Computed values

the RPA on formation and cohesion (on r2SCAN's orbitals) run on SiP2O7 (R-3, No. 148) finished: RPA formation energy = -2.48 eV per atom, RPA atomization energy per atom = 5.32 eV per atom
the RPA on formation and cohesion (on r2SCAN's orbitals) run on Zr2CN4 (P21/c, No. 14) (remark: from hcp Zr) finished: RPA formation energy = -1.02 eV per atom